Computed values

compound, space group, functional, result
monoclinic Ba2Fe2Ge2N, C2/m, DFT-r2SCAN, energy above the hull (EAH) 7 meV/atom; cohesive energy 4.22 eV/atom; N(EF) 0.40 per eV per atom; Sommerfeld parameter γ from the bare DOS at EF 6.58 mJ/(mol K²); crystallographic density Dx 5.78 g/cm³
tetragonal YCoGe3, I4mm, DFT-r2SCAN, energy above the hull (EAH) 31 meV/atom; cohesive energy 4.57 eV/atom; N(EF) 0.30 per eV per atom; Sommerfeld parameter γ from the bare DOS at EF 3.55 mJ/(mol K²); crystallographic density Dx 6.95 g/cm³
monoclinic Y5Co4, C2/m, DFT-r2SCAN, energy above the hull (EAH) 66 meV/atom; cohesive energy 4.43 eV/atom; N(EF) 0.55 per eV per atom; Sommerfeld parameter γ from the bare DOS at EF 11.61 mJ/(mol K²); crystallographic density Dx 5.73 g/cm³
orthorhombic YGeBi, Cmcm, r2SCAN+rVV10, energy above the hull (EAH) 82 meV/atom; cohesive energy 4.33 eV/atom; N(EF) 0.31 per eV per atom; Sommerfeld parameter γ from the bare DOS at EF 2.19 mJ/(mol K²); crystallographic density Dx 8.11 g/cm³; energy of formation including the spin-orbit interaction -0.667 eV/atom
hexagonal La2Rh12Si7, P-6, DFT-r2SCAN, energy above the hull (EAH) 0.0 meV/atom; cohesive energy 6.03 eV/atom; N(EF) 0.33 per eV per atom; Sommerfeld parameter γ from the bare DOS at EF 16.2 mJ/(mol K²); crystallographic density Dx 8.92 g/cm³
cubic CsNpSe3, Pm-3m, r2SCAN+rVV10, energy above the hull (EAH) 81 meV/atom; cohesive energy 4.17 eV/atom; N(EF) 0.27 per eV per atom; Sommerfeld parameter γ from the bare DOS at EF 3.15 mJ/(mol K²); crystallographic density Dx 6.13 g/cm³
monoclinic Y4Ir2InGe4, C2/m, DFT-r2SCAN, energy above the hull (EAH) 17 meV/atom; cohesive energy 5.35 eV/atom; N(EF) 0.51 per eV per atom; Sommerfeld parameter γ from the bare DOS at EF 13.3 mJ/(mol K²); crystallographic density Dx 8.45 g/cm³; energy of formation including the spin-orbit interaction -0.927 eV/atom
monoclinic BaCaLa2Se4, P2/m, r2SCAN+rVV10, energy above the hull (EAH) 72 meV/atom; cohesive energy 5.21 eV/atom; N(EF) 0.44 per eV per atom; Sommerfeld parameter γ from the bare DOS at EF 8.32 mJ/(mol K²); crystallographic density Dx 5.46 g/cm³
monoclinic K3SrAm2O6, C2/m, DFT-r2SCAN, energy above the hull (EAH) 0.0 meV/atom; cohesive energy 4.71 eV/atom; N(EF) 0.08 per eV per atom; Sommerfeld parameter γ from the bare DOS at EF 2.4 mJ/(mol K²); crystallographic density Dx 6.30 g/cm³; energy of formation including the spin-orbit interaction -2.604 eV/atom
tetragonal Sc4Ir3Pd, P4/mmm, DFT-r2SCAN, energy above the hull (EAH) 6 meV/atom; cohesive energy 6.27 eV/atom; N(EF) 0.42 per eV per atom; Sommerfeld parameter γ from the bare DOS at EF 7.84 mJ/(mol K²); crystallographic density Dx 10.63 g/cm³; energy of formation including the spin-orbit interaction -1.059 eV/atom
orthorhombic Mg6Zn6In, Immm, DFT-r2SCAN, energy above the hull (EAH) 99 meV/atom; cohesive energy 1.70 eV/atom; N(EF) 0.38 per eV per atom; Sommerfeld parameter γ from the bare DOS at EF 11.6 mJ/(mol K²); crystallographic density Dx 4.50 g/cm³
monoclinic Na3Tl2RuO6, C2/m, DFT-r2SCAN, energy above the hull (EAH) 43 meV/atom; cohesive energy 3.84 eV/atom; N(EF) 0.21 per eV per atom; Sommerfeld parameter γ from the bare DOS at EF 6.1 mJ/(mol K²); crystallographic density Dx 7.17 g/cm³; energy of formation including the spin-orbit interaction -1.259 eV/atom
triclinic Cu2FeTi3(PO4)6, P1, r2SCAN+U, energy above the hull (EAH) 17 meV/atom; N(EF) 0.27 per eV per atom; Sommerfeld parameter γ from the bare DOS at EF 22.7 mJ/(mol K²); crystallographic density Dx 3.35 g/cm³
orthorhombic La2Co5Ni5, Pmmm, DFT-r2SCAN, energy above the hull (EAH) 97 meV/atom; cohesive energy 4.63 eV/atom; N(EF) 0.74 per eV per atom; Sommerfeld parameter γ from the bare DOS at EF 20.9 mJ/(mol K²); crystallographic density Dx 8.33 g/cm³
tetragonal YTi2Al5, I4/mmm, DFT-r2SCAN, energy above the hull (EAH) 76 meV/atom; cohesive energy 4.36 eV/atom; N(EF) 0.46 per eV per atom; Sommerfeld parameter γ from the bare DOS at EF 8.64 mJ/(mol K²); crystallographic density Dx 3.75 g/cm³
orthorhombic Cr3Rh5, Cmmm, DFT-r2SCAN, energy above the hull (EAH) 7 meV/atom; cohesive energy 4.85 eV/atom; N(EF) 0.88 per eV per atom; Sommerfeld parameter γ from the bare DOS at EF 16.48 mJ/(mol K²); crystallographic density Dx 10.24 g/cm³
Mg4Pd15Cu, P4/mmm, DFT-r2SCAN, energy above the hull (EAH) 14 meV/atom; cohesive energy 3.99 eV/atom; N(EF) 0.97 per eV per atom; Sommerfeld parameter γ from the bare DOS at EF 46.0 mJ/(mol K²); crystallographic density Dx 9.74 g/cm³
tetragonal TiIr8, I4/mmm, DFT-r2SCAN, energy above the hull (EAH) 70 meV/atom; cohesive energy 7.15 eV/atom; N(EF) 1.03 per eV per atom; Sommerfeld parameter γ from the bare DOS at EF 21.78 mJ/(mol K²); crystallographic density Dx 20.51 g/cm³; energy of formation including the spin-orbit interaction -0.300 eV/atom
Li4Ga, R-3m, DFT-r2SCAN, energy above the hull (EAH) 4 meV/atom; cohesive energy 2.02 eV/atom; N(EF) 0.31 per eV per atom; Sommerfeld parameter γ from the bare DOS at EF 3.65 mJ/(mol K²); crystallographic density Dx 1.97 g/cm³
tetragonal Y2Pt3InSi4, P-4m2, DFT-r2SCAN, energy above the hull (EAH) 53 meV/atom; cohesive energy 5.60 eV/atom; N(EF) 0.26 per eV per atom; Sommerfeld parameter γ from the bare DOS at EF 6.2 mJ/(mol K²); crystallographic density Dx 9.17 g/cm³; energy of formation including the spin-orbit interaction -0.956 eV/atom
orthorhombic Ba4Pd3In, Pmm2, DFT-r2SCAN, energy above the hull (EAH) 52 meV/atom; cohesive energy 3.39 eV/atom; N(EF) 0.57 per eV per atom; Sommerfeld parameter γ from the bare DOS at EF 10.80 mJ/(mol K²); crystallographic density Dx 6.10 g/cm³
tetragonal SrCa4Au5, P4/mmm, DFT-r2SCAN, energy above the hull (EAH) 46 meV/atom; cohesive energy 3.52 eV/atom; N(EF) 0.66 per eV per atom; Sommerfeld parameter γ from the bare DOS at EF 15.5 mJ/(mol K²); crystallographic density Dx 8.46 g/cm³; energy of formation including the spin-orbit interaction -0.804 eV/atom
monoclinic Na3SrNp2S6, C2/m, DFT-r2SCAN, energy above the hull (EAH) 18 meV/atom; cohesive energy 4.53 eV/atom; N(EF) 0.19 per eV per atom; Sommerfeld parameter γ from the bare DOS at EF 5.4 mJ/(mol K²); crystallographic density Dx 4.69 g/cm³; energy of formation including the spin-orbit interaction -1.892 eV/atom
CuNiPuO6, P42nm, r2SCAN+U, energy above the hull (EAH) 150 meV/atom; N(EF) 0.09 per eV per atom; Sommerfeld parameter γ from the bare DOS at EF 1.98 mJ/(mol K²); crystallographic density Dx 7.70 g/cm³; total DOS at the Fermi energy calculated with SOC 0.08 per eV per atom